We ran r²SCAN on InAl2B2BiSb4 (Imm2) and found that its unit-cell volume is 516.2 Å³ and its number of formula units Z is 2.
We ran r²SCAN on CsCl-type ScRu and found that its unit-cell volume (Z = 1) is 32.55 Å³ and its volume per atom is 16.27 Å³.